At the PET-OMat-S (machine-learned potential) level, Sn2Pb5TlS4Se4 (space group P1) (dopant pair: middle) shows an E(pair) − E(isolated defects) of 0.354 eV.